crystal & space group & case & theory & remark & result \\
\hline
Y₅RhAu₂ & Pbam & - & r2SCAN & - & reflectance (450 nm) 39 %; reflectance (550 nm) 49 %; reflectance (633 nm) 54 %; reflectance (650 nm) 54 % \\
C54-titanium disilicide & - & Cd_Si defect, 25% Cd & PBEsol & - & density of states within about 0.4 eV of the Fermi level 0.739 states/eV per atom \\
Ni₁₅Zn₄Al & P4/mmm & - & r2SCAN & - & plasma frequency 4.66 eV; rms Fermi velocity 3.82 ×10⁵ m/s; resistivity times mean free path 10.3 ×10⁻¹⁶ Ω m²; lowest plasma frequency 4.29 eV; highest plasma frequency 4.83 eV; resistivity times mean free path along best axis 9.43 ×10⁻¹⁶ Ω m² \\
Mn₂Fe₃ & C2/m & - & HSE06 & doubtful & energy of formation 0.12 eV per atom \\